Calculations on Al2SeS (space group P3m1, No. 156) with PBE+D4 yield a conventional cell volume of 366.4 Å³ and a number of formula units Z of 4.
Calculations on TiRuGe2O8 (space group Imm2) with SevenNet-0 (machine-learned potential) yield a conventional cell volume of 248.3 Å³ and a number of atoms in the cell of 24.